(1 1 1)-oriented Ta<sub>3</sub>Tc surface (space group P4/nmm, #129) by DFT (r2SCAN) -> vacuum work function 4.33 eV
(1 1 1)-oriented B2 LaIn surface, outermost layer a half layer of In, subsurface La by DFT (r2SCAN) -> vacuum work function 3.43 eV